Dy3Ni6Al2 in Im-3m by DFT (r2SCAN) → principal component of the electric field gradient at the nickel site -2.95 ×10²¹ V/m², η of the EFG at Ni 0.12, size of the Ni NMR quadrupolar coupling C_Q 11.6 MHz, highest Ni NQR frequency 5.80 MHz, principal component of the electric field gradient at the aluminum site 2.04 ×10²¹ V/m², η of the EFG at Al 0.00
CsNa2Fe3(P2O7)2Cl in C2/c by r²SCAN+U → Bader volume averaged over Cs sites 32.4 Å³, Bader volume averaged over Na sites 8.7 Å³, Bader volume averaged over Fe sites 10.6 Å³, Bader volume averaged over P sites 2.8 Å³, Bader volume averaged over O sites 15.2 Å³, Bader volume averaged over Cl sites 25.8 Å³
Sr2ZnAs2 in Cmc21 by r²SCAN+rVV10 and r²SCAN → frequency of the strongest IR mode 169 cm-1, intensity of the strongest IR band 288 km/mol, ΣI_IR 1262 km/mol, maximum polar-mode LO frequency ω_LO 223 cm-1
AgNiAlBr6 in R3 by hybrid DFT (HSE06) → computed lowest direct bandgap 3.22 eV, computed E_g (with SOC) 3.16 eV
Ru6GaAl5 in Immm by DFT (r2SCAN) → principal component of the electric field gradient at the gallium site 0.19 ×10²¹ V/m², η of the EFG at Ga 0.33, size of the Ga NMR quadrupolar coupling C_Q 0.806 MHz, highest Ga NQR frequency 0.410 MHz
BeTe(110) surface in F-43m by r²SCAN+rVV10 → surface ionization potential (IP) 5.5 eV
AgInTeSe(110) surface in I212121, top layer AgInTe2, then AgInSe2, from the bulk band edges by r²SCAN+rVV10 → surface electron affinity χ 4.9 eV
SnPt3S8 in C2/m, (100) plane strained biaxially by +2.4% by DFT (LDA) → hole eff. mass (directional harmonic avg.) 0.903 m0
Ca2YMg2 in Cmmm by DFT (r2SCAN) → Bader volume averaged over Ca sites 26.6 Å³, Bader volume averaged over Y sites 25.1 Å³, Bader volume averaged over Mg sites 42.9 Å³
half-Heusler TaIrGe by DFT (r2SCAN) → 11 component of the elastic stiffness tensor in Voigt notation 299 GPa, 12 component of the elastic stiffness tensor in Voigt notation 175 GPa, 44 component of the elastic stiffness tensor in Voigt notation 106 GPa
TiWRu2Si4 in P2/m by DFT (r2SCAN) → computed VBM–CBM gap 0.0 eV
Sr8AgGa2 in C2/m by DFT (r2SCAN) → 44 component of the elastic stiffness tensor in Voigt notation 16.0 GPa, 55 component of the elastic stiffness tensor in Voigt notation 6.8 GPa, 66 component of the elastic stiffness tensor in Voigt notation 17.0 GPa, 15 component of the elastic stiffness tensor in Voigt notation -3.4 GPa, 25 component of the elastic stiffness tensor in Voigt notation -0.1 GPa, 35 component of the elastic stiffness tensor in Voigt notation -2.4 GPa
film of fcc Al(111) on rocksaline MgMoN2(0001) by r²SCAN+rVV10 (remark: this method failed a lab check: work of separation) → separation work 1.43 J m-2
MgNiRuSn in F-43m by DFT (r2SCAN) → L* value 74, CIELAB a* 2, b* value 4, C*_ab 5
NiAs-type BaO(11-20) surface in P63/mmc, film 15.0 angstroms in thickness by HSEsol → surface ionization potential (IP) 2.8 eV; vs lab value: BaO (Fm-3m): surface ionisation energy = 5 eV (photoemission threshold)
LiLa4PdO8 in Cmmm by hybrid DFT (HSE06) → computed lowest direct bandgap 1.24 eV